Simulation summary

orthorhombic PtSi | PET-OMATPES (a learned potential that was trained on r2SCAN), at its own relaxed structure and not DFT's | conventional cell volume 120.6 Å³ | number of atoms in the cell 8